According to r²SCAN+rVV10, Rb2USb2Se6 (No. 12) has a conventional cell volume of 725.8 Å³ and a number of atoms in the cell of 22.

According to r²SCAN, MgLaNS (No. 160) has a unit cell volume (hexagonal axes) of 220.1 Å³ and a number of atoms in the cell of 12.